MgZr2Te in Fm-3m
functional: r2SCAN+rVV10
net magnetic moment per f.u.: 0.00 Bohr magnetons